First-principles data

crystal & space group & functional & remark & result \\
\hline
Cu$_{7}$Ag & P4/mmm & DFT-r2SCAN & - & vibrational entropy at 50 K 22.4 J/(mol K); vibrational entropy at 100 K 86.4 J/(mol K); vibrational entropy at 200 K 196.0 J/(mol K); vibrational entropy at 298 K 269.6 J/(mol K); vibrational entropy at 600 K 404.8 J/(mol K); vibrational entropy at 1000 K 505.6 J/(mol K) \\
Ta$_{6}$RuGa & Pm$\bar{3}$ & DFT-r2SCAN & - & convex hull distance ΔE$_{hull}$ 43 meV per atom; cohesive energy (E$_{coh}$) 7.35 eV/atom; D(E$_{F}$) 0.58 per eV per atom; bare Sommerfeld coefficient 11.04 mJ/(mol K²); volumetric mass density 15.33 g/cm3; ΔH$_{f}$ (incl. SOC) -0.242 eV/atom \\
Sr$_{3}$In$_{2}$Ge$_{3}$O$_{12}$ & Ia$\bar{3}$d & DFT-r2SCAN & - & C$_{V}$,m at 50 K 58 J/(mol K); C$_{V}$,m at 100 K 164 J/(mol K); C$_{V}$,m at 200 K 310 J/(mol K); C$_{V}$,m at 298 K 384 J/(mol K); C$_{V}$,m at 600 K 462 J/(mol K); C$_{V}$,m at 1000 K 484 J/(mol K) \\
CaLaIrCu & Amm2 & DFT-r2SCAN & - & convex hull distance ΔE$_{hull}$ 4 meV per atom; cohesive energy (E$_{coh}$) 4.71 eV/atom; D(E$_{F}$) 0.52 per eV per atom; bare Sommerfeld coefficient 4.96 mJ/(mol K²); volumetric mass density 7.67 g/cm3; ΔH$_{f}$ (incl. SOC) -0.431 eV/atom \\
non-crystalline silicon yttrium boron oxynitride (Si$_{0.45}$Y$_{0.35}$B$_{0.2}$O$_{0.69}$N$_{0.69}$) & - & r²SCAN+rVV10 & a learned potential made the glass & vibrational contribution to the entropy at 300 K 1.77 k_B per atom; zero-point energy 97.1 meV per atom \\
non-crystalline Bi$_{0.68}$Pb$_{0.32}$O$_{1.34}$ & - & r²SCAN+rVV10 & a learned potential made the glass; the cells have voids & vibrational contribution to the entropy at 300 K 3.84 k_B per atom; zero-point energy 45.5 meV per atom \\
MgIn5Se8 & F-43m & r²SCAN+rVV10 & - & convex hull distance ΔE$_{hull}$ 32 meV per atom; cohesive energy (E$_{coh}$) 3.38 eV/atom; D(E$_{F}$) 0.20 per eV per atom; bare Sommerfeld coefficient 6.6 mJ/(mol K²); volumetric mass density 5.53 g/cm3 \\
ordered CaZn$_{2}$In$_{0.5}$Al$_{1.5}$ & P$\bar{4}$m2 & DFT-r2SCAN & - & convex hull distance ΔE$_{hull}$ 63 meV per atom; cohesive energy (E$_{coh}$) 2.61 eV/atom; D(E$_{F}$) 0.34 per eV per atom; bare Sommerfeld coefficient 3.95 mJ/(mol K²); volumetric mass density 4.45 g/cm3 \\
Ti$_{2}$VGe$_{2}$ & P4/mbm & PBEsol+DMFT & - & γ 8.300 mJ/(mol K²) \\
SrSn2Ge2 & P-3m1 & DFT-r2SCAN & - & convex hull distance ΔE$_{hull}$ 105 meV per atom; cohesive energy (E$_{coh}$) 3.47 eV/atom; D(E$_{F}$) 0.22 per eV per atom; bare Sommerfeld coefficient 2.65 mJ/(mol K²); volumetric mass density 5.56 g/cm3; ΔH$_{f}$ (incl. SOC) -0.256 eV/atom \\
La$_{3}$Rh$_{2}$Sn$_{4}$ & C2/m & DFT-r2SCAN & - & convex hull distance ΔE$_{hull}$ 30 meV per atom; cohesive energy (E$_{coh}$) 4.83 eV/atom; D(E$_{F}$) 0.60 per eV per atom; bare Sommerfeld coefficient 12.69 mJ/(mol K²); volumetric mass density 7.72 g/cm3; ΔH$_{f}$ (incl. SOC) -0.863 eV/atom \\
amorphous Si51La30Zr19 oxynitride with 35% N & - & r²SCAN+rVV10 & a learned potential made the glass & vibrational contribution to the entropy at 300 K 2.10 k_B per atom; zero-point energy 83.9 meV per atom \\
Pd5PtAg4 & P4/mmm & DFT-r2SCAN & - & convex hull distance ΔE$_{hull}$ 22 meV per atom; cohesive energy (E$_{coh}$) 3.82 eV/atom; D(E$_{F}$) 0.57 per eV per atom; bare Sommerfeld coefficient 13.4 mJ/(mol K²); volumetric mass density 12.17 g/cm3; ΔH$_{f}$ (incl. SOC) -0.053 eV/atom \\
Cs$_{3}$In$_{2}$Bi$_{3}$ & Cmcm & r²SCAN+rVV10 & - & convex hull distance ΔE$_{hull}$ 29 meV per atom; cohesive energy (E$_{coh}$) 2.37 eV/atom; D(E$_{F}$) 0.03 per eV per atom; bare Sommerfeld coefficient 0.64 mJ/(mol K²); volumetric mass density 6.33 g/cm3; ΔH$_{f}$ (incl. SOC) -0.480 eV/atom \\
YIr2Si4 & Pnma & DFT-r2SCAN & - & convex hull distance ΔE$_{hull}$ 74 meV per atom; cohesive energy (E$_{coh}$) 6.11 eV/atom; D(E$_{F}$) 0.18 per eV per atom; bare Sommerfeld coefficient 3.01 mJ/(mol K²); volumetric mass density 8.87 g/cm3; ΔH$_{f}$ (incl. SOC) -0.815 eV/atom \\
Y7Co2Te2 & Imm2 & PBEsol+DMFT & - & γ 26.81 mJ/(mol K²) \\